DFT results

CsNiPaTe3 [P21/m]
functional: r2SCAN+rVV10
local magnetic moment on Ni: -0.19 μ_B
local magnetic moment on Pa: 0.27 μ_B

CsBa(O₂)₂ [I4₁/amd]
functional: r2SCAN
local magnetic moment on O: 0.18 μ_B

Zr2Cr3Ru [Cmcm]
functional: r2SCAN
local magnetic moment on Zr: -0.18 μ_B
local magnetic moment on Ru: 0.03 μ_B

CaEuO(BO₃) [Pnma]
functional: r2SCAN
local magnetic moment on Eu: 5.94 μ_B

Rb₃Ce₃MgS₈ [R3̄m]
functional: r2SCAN+rVV10
local magnetic moment on Ce: 0.39 μ_B

CrCu4Sn [F-43m]
functional: r2SCAN
local magnetic moment on Cr: 3.77 μ_B
local magnetic moment on Sn: -0.07 μ_B

MoCr₃Ga₂C₂ [P3m1]
functional: r2SCAN
local magnetic moment on Mo: -0.07 μ_B

NaRuP₂O₇ [C2]
functional: r2SCAN
local magnetic moment on Ru: 0.63 μ_B